Q: What does r2SCAN+rVV10 give for K3TlPa2Te6 (C2/m, monoclinic)?
A: The E_hull is 30 meV/atom, the energy of cohesion is 3.93 eV atom⁻¹, the crystallographic density D_x is 5.69 g/cm^3 and the SOC-corrected formation energy is -1.094 eV atom⁻¹.

Q: What does r2SCAN+U+rVV10 give for Fe2RuBr8 (C2/m, monoclinic)?
A: The E_hull is 90 meV/atom and the crystallographic density D_x is 4.52 g/cm^3.

Q: What does r2SCAN give for EuPaO4 (R-3m, rhombohedral)?
A: The E_hull is 0.0 meV/atom, the energy of cohesion is 7.07 eV atom⁻¹, the crystallographic density D_x is 9.27 g/cm^3 and the SOC-corrected formation energy is -3.775 eV atom⁻¹.

Q: What does r2SCAN+rVV10 give for In4GeSb2Te (I-42m)?
A: The E_hull is 6 meV/atom, the energy of cohesion is 3.05 eV atom⁻¹, the crystallographic density D_x is 5.60 g/cm^3 and the SOC-corrected formation energy is -0.205 eV atom⁻¹.

Task: estimate the r2SCAN+rVV10 result for ordered Hg0.5Cd0.5At2 (P-4m2, tetragonal).
Answer: E_hull 13 meV/atom, crystallographic density D_x 7.37 g/cm^3 and SOC-corrected formation energy -0.282 eV atom⁻¹

Task: estimate the r2SCAN+rVV10 result for RaSe2F10 (C2/c, monoclinic).
Answer: E_hull 0.0 meV/atom, energy of cohesion 3.64 eV atom⁻¹, crystallographic density D_x 5.09 g/cm^3 and SOC-corrected formation energy -2.409 eV atom⁻¹

Task: estimate the r2SCAN+rVV10 result for ordered K0.625Na0.375Cl (R-3m, rhombohedral).
Answer: E_hull 24 meV/atom, energy of cohesion 3.37 eV atom⁻¹ and crystallographic density D_x 2.11 g/cm^3

Task: estimate the r2SCAN result for CuCrZrS4 (P2).
Answer: E_hull 76 meV/atom, energy of cohesion 4.72 eV atom⁻¹ and crystallographic density D_x 4.26 g/cm^3

Task: estimate the r2SCAN+rVV10 result for Fr5O6At (C2/m, monoclinic).
Answer: E_hull 0.0 meV/atom, crystallographic density D_x 7.97 g/cm^3 and SOC-corrected formation energy -1.154 eV atom⁻¹

Q: What does r2SCAN give for Bi2TiO5 (Pnma, orthorhombic)?
A: The E_hull is 37 meV/atom, the energy of cohesion is 4.98 eV atom⁻¹, the crystallographic density D_x is 7.41 g/cm^3 and the SOC-corrected formation energy is -1.923 eV atom⁻¹.

Task: estimate the r2SCAN result for K2LiIrF6 (Fm-3m, cubic).
Answer: E_hull 0.0 meV/atom, energy of cohesion 4.14 eV atom⁻¹, crystallographic density D_x 4.96 g/cm^3 and SOC-corrected formation energy -2.581 eV atom⁻¹

Q: What does r2SCAN+rVV10 give for LaCuTe2 (P21/c)?
A: The E_hull is 102 meV/atom, the energy of cohesion is 4.47 eV atom⁻¹, the crystallographic density D_x is 6.60 g/cm^3 and the SOC-corrected formation energy is -1.122 eV atom⁻¹.

Task: estimate the r2SCAN result for Ba2HTeO6 (P1, triclinic).
Answer: E_hull 90 meV/atom, energy of cohesion 4.48 eV atom⁻¹, crystallographic density D_x 5.48 g/cm^3 and SOC-corrected formation energy -1.903 eV atom⁻¹

Task: estimate the r2SCAN+rVV10 result for Rb4Ce3DyS8 (R-3m, rhombohedral).
Answer: E_hull 5 meV/atom, crystallographic density D_x 4.24 g/cm^3 and total magnetic moment without the Dy 4f contribution 1 μB per formula unit

Task: estimate the r2SCAN+rVV10 result for Gd2Sc2BI5 (C2/m).
Answer: E_hull 37 meV/atom, energy of cohesion 4.29 eV atom⁻¹, crystallographic density D_x 5.62 g/cm^3 and SOC-corrected formation energy -1.216 eV atom⁻¹

Task: estimate the r2SCAN result for Tl2CaO4 (Cmcm, orthorhombic).
Answer: E_hull 0.0 meV/atom, energy of cohesion 4.01 eV atom⁻¹, crystallographic density D_x 8.78 g/cm^3 and SOC-corrected formation energy -1.467 eV atom⁻¹

Q: What does r2SCAN give for Li3Sc3RhO8 (R-3m, rhombohedral)?
A: The E_hull is 74 meV/atom, the energy of cohesion is 5.71 eV atom⁻¹ and the crystallographic density D_x is 4.03 g/cm^3.

Task: estimate the r2SCAN result for Sr9In4 (I4/m, tetragonal).
Answer: E_hull 19 meV/atom, energy of cohesion 2.37 eV atom⁻¹ and crystallographic density D_x 3.97 g/cm^3

Task: estimate the r2SCAN+rVV10 result for TlGdSe2 (R-3m, rhombohedral).
Answer: E_hull 0.0 meV/atom, energy of cohesion 4.59 eV atom⁻¹, crystallographic density D_x 7.42 g/cm^3 and SOC-corrected formation energy -1.536 eV atom⁻¹
Experimentally, TlGdSe2 (monoclinic) has a density of 7.13 g/cm³ (X-ray).

Q: What does r2SCAN+rVV10 give for Tl2PbHgBr6 (R3, rhombohedral)?
A: The E_hull is 66 meV/atom, the energy of cohesion is 2.56 eV atom⁻¹, the crystallographic density D_x is 6.20 g/cm^3 and the SOC-corrected formation energy is -0.749 eV atom⁻¹.

Q: What does r2SCAN+rVV10 give for C36H16N4O2 (P-1, triclinic)?
A: The E_hull is 182 meV/atom, the energy of cohesion is 5.89 eV atom⁻¹ and the crystallographic density D_x is 1.66 g/cm^3.

Task: estimate the r2SCAN+U+rVV10 result for CsCo2PdBr8 (R-3, rhombohedral).
Answer: E_hull 84 meV/atom and crystallographic density D_x 4.69 g/cm^3

Q: What does r2SCAN+rVV10 give for Na2CaI2Br2 (C2/m)?
A: The E_hull is 57 meV/atom, the energy of cohesion is 3.25 eV atom⁻¹, the crystallographic density D_x is 3.61 g/cm^3 and the SOC-corrected formation energy is -1.759 eV atom⁻¹.

Task: estimate the r2SCAN result for KBiTeO6 (P312, trigonal).
Answer: E_hull 40 meV/atom, energy of cohesion 3.71 eV atom⁻¹, crystallographic density D_x 5.20 g/cm^3 and SOC-corrected formation energy -1.153 eV atom⁻¹